Calculated properties

r²SCAN+U run on V4O7F5 [P1] finished: V–O nearest-neighbor distance = 1.62 Å, V–F nearest-neighbor distance = 1.84 Å
r2SCAN run on ZrTa3V8 [P3m1] finished: density of electronic states at εF = 1.16 per eV per atom